Crystal, Space group, Case, Method, Remark, Result
hexagonal gallium mononitride, -, point defect K_Ga, HSE06, -, ε(0/+) − Ev 0.83 eV; Ec − ε(0/+) 2.37 eV; ε(−/0) − Ev 1.15 eV; Ec − ε(−/0) 2.05 eV; ε(2−/−) − Ev 1.58 eV; Ec − ε(2−/−) 1.62 eV
Rb2AgNbS4, Fddd, point defect W_Nb, r2SCAN+rVV10 with HSE06 band edges, -, ε(0/+) − Ev 1.84 eV; Ec − ε(0/+) 1.29 eV; ε(−/0) − Ev 2.88 eV; Ec − ε(−/0) 0.25 eV
Tl2SiS3, P-1, "point defect Si_S, site 2i at 0.48 0.75 1.0", r2SCAN+rVV10 with HSE06 band edges, -, ε(0/2+) − Ev 0.72 eV; Ec − ε(0/2+) 1.92 eV; ε(2−/−) − Ev 1.77 eV; Ec − ε(2−/−) 0.87 eV
LiCl·H2O, Cmcm, point defect Cl_i, r2SCAN with HSE06 band edges, -, ε(0/+) − Ev 2.15 eV; Ec − ε(0/+) 4.79 eV; ε(−/0) − Ev 3.02 eV; Ec − ε(−/0) 3.92 eV
ZnSnP14, Pnma, "point defect C_P, site 8d at 0.02 0.58 0.85", r2SCAN with HSE06 band edges, -, ε(−/0) − Ev 0.45 eV; Ec − ε(−/0) 1.44 eV
AlVO4 (aluminium orthovanadate), C2/m, point defect Si_Al, HSE06, further charges may be stable, ε(0/+) − Ev 2.65 eV; Ec − ε(0/+) 1.22 eV
HfO2, Pca21, "S on O's site, site 4a at 0.13 0.43 0.36", r2SCAN with HSE06 band edges, further charges may be stable, ε(2+/4+) − Ev 1.09 eV; Ec − ε(2+/4+) 4.99 eV; ε(0/2+) − Ev 1.83 eV; Ec − ε(0/2+) 4.25 eV
HfW2O8 (hafnium tungstate), P2_13, substitutional vanadium impurity at the Hf site, r2SCAN with HSE06 band edges, -, ε(−/0) − Ev 3.15 eV; Ec − ε(−/0) 2.29 eV; ε(2−/−) − Ev 4.55 eV